Calculated properties

GeSi4C [Imm2] | r²SCAN | unit cell volume: 204.6 Å³ | number of formula units Z: 2 | volume per atom: 17.05 Å³
cubic Rh<sub>3</sub>Ru [Pm-3m] | HSE | unit-cell volume: 53.58 Å³ | number of atoms in the cell: 4
ScPtPdIn [F-43m] | r²SCAN | unit cell volume (Z = 4): 279.1 Å³
tetragonal Ba<sub>2</sub>Sr<sub>4</sub>Au<sub>3</sub>Bi<sub>3</sub> [I4/mmm] | r²SCAN+rVV10 | cell volume: 777.8 Å³ | number of formula units Z: 2
monoclinic titanium monoxide | r²SCAN | conventional cell volume: 215.0 Å³ | number of atoms in the cell: 20 | volume per atom: 10.75 Å³
monoclinic ordered Ga<sub>0.375</sub>Al<sub>0.625</sub>Sb [Cm] | GGA-PBE | unit-cell volume (32 atoms): 965.2 Å³
trigonal GaAlPSb [P3m1] | MACE-MPA-0 (machine-learned potential) | unit cell volume: 101.7 Å³ | number of atoms in the cell: 4
Y3RuSb6 [P21/c] | r²SCAN+rVV10 | volume of the unit cell (80 atoms): 2264 Å³